monoclinic Cr₂Rh₅ [C2/c] was studied in PBEsol+DMFT, where its electronic specific heat coefficient C_el/T equals 26.719 mJ/(mol K²).